Computed values

We ran r²SCAN on Ni₂ZnSi₂ (space group P-3m1, trigonal) and found that its mean Bader basin volume (Ni) is 12.2 Å³, its mean Bader basin volume (Zn) is 11.2 Å³ and its mean Bader basin volume (Si) is 13.3 Å³.

We ran r²SCAN+rVV10 on FeVSe2 (space group P21/c) and found that its mean Bader basin volume (Fe) is 11.9 Å³, its mean Bader basin volume (V) is 10.9 Å³ and its mean Bader basin volume (Se) is 28.3 Å³.

When Hf₆CoTe₂ (space group P-62m, hexagonal) is calculated with r²SCAN, the mean Bader basin volume (Hf) is 17.6 Å³, the mean Bader basin volume (Co) is 19.9 Å³ and the mean Bader basin volume (Te) is 28.6 Å³.

We ran r²SCAN+rVV10 on Cs₂SnSe₄ (space group C2/m, monoclinic) and found that its mean Bader basin volume (Cs) is 39.9 Å³, its mean Bader basin volume (Sn) is 21.5 Å³ and its mean Bader basin volume (Se) is 39.7 Å³.

When BaAl₃Br₁₂ (space group R3c, rhombohedral) is calculated with r²SCAN+rVV10, the mean Bader basin volume (Ba) is 26.5 Å³, the mean Bader basin volume (Al) is 5.3 Å³ and the mean Bader basin volume (Br) is 41.1 Å³.

When V₁₂Co (space group R-3m, rhombohedral) is calculated with r²SCAN, the mean Bader basin volume (V) is 13.2 Å³ and the mean Bader basin volume (Co) is 16.1 Å³.

When YSc₂SiC (space group P4/mmm, tetragonal) is calculated with r²SCAN, the mean Bader basin volume (Y) is 15.4 Å³, the mean Bader basin volume (Sc) is 12.1 Å³, the mean Bader basin volume (Si) is 37.6 Å³ and the mean Bader basin volume (C) is 17.5 Å³.

When ordered Bi₂Te₁.₅S₁.₅ (space group R3m, rhombohedral) is calculated with r²SCAN+rVV10, the mean Bader basin volume (Bi) is 24.6 Å³, the mean Bader basin volume (Te) is 40.0 Å³ and the mean Bader basin volume (S) is 28.2 Å³.

When Co2(AsO4)(OH) (space group Pnnm) is calculated with r²SCAN+U, the mean Bader basin volume (Co) is 10.0 Å³, the mean Bader basin volume (H) is 3.0 Å³, the mean Bader basin volume (As) is 7.7 Å³ and the mean Bader basin volume (O) is 14.6 Å³.

We ran r²SCAN on Tb₂ZrS₅ (space group Pnma, orthorhombic) and found that its mean Bader basin volume (Tb) is 15.7 Å³, its mean Bader basin volume (Zr) is 12.3 Å³ and its mean Bader basin volume (S) is 24.0 Å³.

We ran r²SCAN+U+rVV10 on Cs₂TiI₅ (space group I4mm, tetragonal) and found that its mean Bader basin volume (Cs) is 41.1 Å³, its mean Bader basin volume (Ti) is 12.6 Å³ and its mean Bader basin volume (I) is 52.2 Å³.

When Mg₃Zn₄ (space group P6₃/m, hexagonal) is calculated with r²SCAN, the mean Bader basin volume (Mg) is 6.8 Å³ and the mean Bader basin volume (Zn) is 24.5 Å³.

When MgHf₄Co₅ (space group P4/mmm, tetragonal) is calculated with r²SCAN, the mean Bader basin volume (Mg) is 5.8 Å³, the mean Bader basin volume (Hf) is 14.0 Å³ and the mean Bader basin volume (Co) is 18.9 Å³.

When Y2FeNiC (space group P4/mmm) is calculated with r²SCAN, the mean Bader basin volume (Y) is 15.5 Å³, the mean Bader basin volume (Fe) is 17.1 Å³, the mean Bader basin volume (Ni) is 26.3 Å³ and the mean Bader basin volume (C) is 13.7 Å³.

We ran r²SCAN+U+rVV10 on Cr(NH₃)₄ICl₂ (space group C2/m, monoclinic) and found that its mean Bader basin volume (Cr) is 8.6 Å³, its mean Bader basin volume (N) is 14.3 Å³, its mean Bader basin volume (H) is 3.8 Å³, its mean Bader basin volume (I) is 53.6 Å³ and its mean Bader basin volume (Cl) is 32.2 Å³.

We ran r²SCAN on Ba2Au6InSi (space group R-3m) and found that its mean Bader basin volume (Ba) is 28.4 Å³, its mean Bader basin volume (Au) is 27.0 Å³, its mean Bader basin volume (In) is 20.6 Å³ and its mean Bader basin volume (Si) is 10.6 Å³.

When Ni3Zn7 (space group C2/m) is calculated with r²SCAN, the mean Bader basin volume (Ni) is 12.8 Å³ and the mean Bader basin volume (Zn) is 12.2 Å³.

When Sr₂Ga₂SiO₇ (space group P2₁, monoclinic) is calculated with r²SCAN, the mean Bader basin volume (Sr) is 17.1 Å³, the mean Bader basin volume (Ga) is 8.9 Å³, the mean Bader basin volume (Si) is 2.9 Å³ and the mean Bader basin volume (O) is 16.3 Å³.

When Hf3SnC2 (space group P63/mmc) is calculated with r²SCAN, the mean Bader basin volume (Hf) is 12.8 Å³, the mean Bader basin volume (Sn) is 27.6 Å³ and the mean Bader basin volume (C) is 14.1 Å³.

We ran r²SCAN on BaMnAgP (space group P4/nmm, tetragonal) and found that its mean Bader basin volume (Ba) is 27.8 Å³, its mean Bader basin volume (Mn) is 12.7 Å³, its mean Bader basin volume (Ag) is 27.9 Å³ and its mean Bader basin volume (P) is 27.2 Å³.

When ScZn11Ge (space group C2/m) is calculated with r²SCAN, the mean Bader basin volume (Sc) is 13.2 Å³, the mean Bader basin volume (Zn) is 15.0 Å³ and the mean Bader basin volume (Ge) is 19.1 Å³.

We ran r²SCAN on TaV5S2 (space group Immm) and found that its mean Bader basin volume (Ta) is 19.2 Å³, its mean Bader basin volume (V) is 11.5 Å³ and its mean Bader basin volume (S) is 16.8 Å³.

We ran r²SCAN on Mg2Ag3In (space group Cmmm) and found that its mean Bader basin volume (Mg) is 6.2 Å³, its mean Bader basin volume (Ag) is 25.9 Å³ and its mean Bader basin volume (In) is 21.2 Å³.

When Y₂Zn₅Ge (space group Cmcm, orthorhombic) is calculated with r²SCAN, the mean Bader basin volume (Y) is 16.2 Å³, the mean Bader basin volume (Zn) is 17.3 Å³ and the mean Bader basin volume (Ge) is 27.3 Å³.